First-principles data

| Formula | Symmetry | Functional | Absorption of a small sphere in water (400 to 700 nm) [μm²/μm³] | Absorption of a small sphere in water (700 to 1350 nm) [μm²/μm³] |
|---|---|---|---|---|
| Sc2IrAgGa4 | Amm2 | DFT-r2SCAN | 14 | 5.3 |
| BiSc3AsO | #11 | DFT-r2SCAN | 12 | 6.3 |
| alpha-Th | - | DFT-r2SCAN | 6.2 | 2.1 |
| IrMgLa2Ca | #123 | DFT-r2SCAN | 27 | 6.3 |
| PtRhP | #216 | DFT-r2SCAN | 17 | 5.5 |
| Nb2SnC | C2/m | DFT-r2SCAN | 13 | 5.9 |
| CuPd6Se2 | #69 | DFT-r2SCAN | 19 | 5.0 |
| PtIr4Nb5 | #123 | DFT-r2SCAN | 9.1 | 5.7 |
| Hf3CP | #63 | DFT-r2SCAN | 16 | 4.9 |
| Hf5Si3 | #193 | DFT-r2SCAN | 13 | 5.0 |
| Pd2Ba3P2 | #71 | r2SCAN+rVV10 | 15 | 5.0 |
| ZnSr2P | #38 | r2SCAN+rVV10 | 15 | 8.5 |